First-principles data

| Crystal | Symmetry | Case | Functional | Result |
|---|---|---|---|---|
| tetragonal Al₈Cu₄Sc | I4/mmm, tetragonal | H in an interstitial position | r2SCAN meta-GGA | interstitial hydrogen binding energy -0.69 eV; volume change on inserting one H atom 2.7 Å^3; net cell magnetic moment change ΔM for one added H atom 0.00 μ_B |
| orthorhombic AlBMgO₄ | Pnma, orthorhombic | H in an interstitial position | r2SCAN meta-GGA | interstitial hydrogen binding energy -3.21 eV; volume change on inserting one H atom 3.5 Å^3; net cell magnetic moment change ΔM for one added H atom 1 μ_B |
| orthorhombic Al₃Mo₁₂Si | Pmmm, orthorhombic | H in an interstitial position | r2SCAN meta-GGA | interstitial hydrogen binding energy -0.50 eV; volume change on inserting one H atom 3.0 Å^3; net cell magnetic moment change ΔM for one added H atom 0.00 μ_B |
| tetragonal B₂CLuNi₂ | I4/mmm, tetragonal | H in an interstitial position | r2SCAN meta-GGA | interstitial hydrogen binding energy -0.69 eV; volume change on inserting one H atom 3.3 Å^3; net cell magnetic moment change ΔM for one added H atom 0.00 μ_B |
| tetragonal Al₁₃Hf₂Mg₂Sc₃ | P4/mmm, tetragonal | H in an interstitial position | r2SCAN meta-GGA | interstitial hydrogen binding energy -0.12 eV; volume change on inserting one H atom 0.3 Å^3 |
| cubic Al₁₂Re | Im3̄, cubic | H in an interstitial position | r2SCAN meta-GGA | interstitial hydrogen binding energy -0.62 eV; volume change on inserting one H atom 2.6 Å^3; net cell magnetic moment change ΔM for one added H atom 0.00 μ_B |